Calculated properties

crystal, symmetry, theory, result
monoclinic RhIrGe4, "C2/c, No. 15", DFT (r2SCAN), unit cell volume 411.1 Å³; number of atoms in the cell 24
monoclinic Ti4NbMoSi2, "Pm, No. 6", PET-MAD-S 1.6 (machine-learned potential), unit cell volume 122.3 Å³; number of formula units Z 1
lacunar spinel GaMo4S8, "F-43m, No. 216", optB86b-vdW, unit cell volume 925.6 Å³; number of atoms in the cell 52
cubic PtAsTe, "P213, No. 198", DFT (r2SCAN), unit cell volume (Z = 4) 257.8 Å³